Simulation summary

Crystal & Space group & Theory & Remark & Result & experiment \\
\hline
BaC2 & C2/c & DFT-r2SCAN & - & formation energy -0.1 eV per atom & BaC2 (I4/mmm): formation enthalpy = -74.9 kJ/mol (298.15 K) \\
monoclinic La$_{2}$Si$_{2}$O$_{7}$ & P2$_{1}$ & AM05 & doubtful & hole mass (harmonic mean over directions) 2.788 m_e & - \\
monoclinic GeBrF & P2$_{1}$/m & r2SCAN+rVV10 & - & distance to the next valence band 0.24 eV & - \\
Cr2Al & I4/mmm & DFT-r2SCAN & - & mean on site force constant (Cr) 179 N/m; mean on site force constant (Al) 154 N/m & - \\